First-principles data

* Ba3GdScS6 [R-3c]: r2SCAN+rVV10 volume per atom 26.5 Å³ per atom
* Ni6PdPt [P4/mmm, no. 123]: DFT-r2SCAN density of states at the Fermi level with spin-orbit coupling 1.26 per eV per atom
* SrGa2Si2O8 [P21/c], Ga on Si's site, site 4e at 0.06 0.08 0.74: r2SCAN with HSE06 band edges (remark: further charges may be stable) number of unpaired electrons in the 0 charge state 1, number of unpaired electrons in the -1 charge state 0.00
* AuClCsRb [F-43m, no. 216]: DFT-PBEsol lowest zone-center optical phonon frequency (negative if imaginary) 57.69 cm^-1, average ε∞ 3.778, directionally averaged long-wavelength refractive index 1.944, birefringence n∥ − n⊥ relative to the optic axis 0.000
* AlCoSc [Pnma, no. 62]: DFT-r2SCAN absolute value of eQV_zz/h at the cobalt nucleus 22.2 MHz, highest-frequency Co NQR line 4.59 MHz, Al-site Vzz 2.37 ×10²¹ V/m², EFG asymmetry parameter η at the Al site 0.21, absolute value of eQV_zz/h at the aluminum nucleus 8.42 MHz, highest-frequency Al NQR line 2.50 MHz
* MoN2Zn [P6_3mc, no. 186], negative charge carriers (e⁻): HSE06+SOC thermoelectric power at 300 K and a carrier density of 1e+18 cm⁻³ -532 uV/K, thermoelectric power at 300 K and a carrier density of 1e+19 cm⁻³ -337 uV/K, thermoelectric power at 300 K and a carrier density of 1e+20 cm⁻³ -160 uV/K, thermoelectric power at 300 K and a carrier density of 1e+21 cm⁻³ -48 uV/K
* Cs2Pb3 [C2/c, no. 15]: r2SCAN shifted to the HSE06 gap+SOC refractive index (589 nm, nearly ⊥ ab plane) 2.79, principal refractive index at 589 nm (8° from a) 3.19, real part of the refractive index for E ∥ b at 589 nm 3.63
* Pt7Sn [Fm-3m, no. 225], neutral Pt vacancy (next to 12 Pt), in the platinum-rich limit, using a cell of 32 atoms: BEEF-vdW (remark: doubtful: it includes the strain energy of another functional's geometry) formation enthalpy 0.93 eV
* AsClTe [P6_3mc, no. 186], -2.4% strain applied along the [1-100] axis: PET-MAD-S 1.6+D3(BJ) (machine-learned potential) lowest zone-center optical phonon frequency (negative if imaginary) 26.41 cm^-1
* BiCa3Cl3O3 [Pnma, no. 62]: r2SCAN shifted to the HSE06 gap photon energy at which the direct absorption coefficient reaches 1 μm⁻¹ 5.36 eV, theoretical absorption edge offset above Eg 0.02 eV, photon energy at which the direct absorption coefficient reaches 10 μm⁻¹ 5.40 eV, direct absorption coefficient at 589 nm 0.00 per μm, photovoltaic efficiency limit of a 0.5 μm film from direct optical transitions 0.0 %
* Gd2Ni2O5 [Ima2, no. 46], (010)-oriented surface: r2SCAN+U surface energy σ 1.05 J m-2
* CuNiRu [P4mm, no. 99]: BEEF-vdW formation energy from the elements 0.21 eV atom⁻¹